DFT results

Hf8NiGe3 [P422]; PBEsol+DMFT; coefficient of the T-linear term in the electronic heat capacity 33.74 mJ/(mol K²)
Sc4Ir3RhPt4Zn4 [P-43m]; PBEsol+DMFT; coefficient of the T-linear term in the electronic heat capacity 9.89 mJ/(mol K²)
tetragonal IrNi3(110) surface [P4/mmm], d_slab = 7.3 Å; PBEsol+DMFT; coefficient of the T-linear term in the electronic heat capacity 43.04 mJ/(mol K²)
orthorhombic CoNiAs [Pnma]; PBEsol+DMFT; coefficient of the T-linear term in the electronic heat capacity 2.853 mJ/(mol K²)
trigonal Ni2CuAl3 [P-3m1], constrained to the Pd2CuAl3 lattice; PBEsol+DMFT; coefficient of the T-linear term in the electronic heat capacity 4.728 mJ/(mol K²)
FeTi2Ga2 [P4/mbm], +3% biaxial strain in the (001) plane, other dimensions held; PBEsol+DMFT; coefficient of the T-linear term in the electronic heat capacity 23.925 mJ/(mol K²)
monoclinic Co3Au3Sn2 [Pm], +1% [010] uniaxial strain; PBEsol+DMFT; coefficient of the T-linear term in the electronic heat capacity 42.296 mJ/(mol K²)
Ni3GeTe2, sheet; PBEsol+DMFT; coefficient of the T-linear term in the electronic heat capacity 9.132 mJ/(mol K²)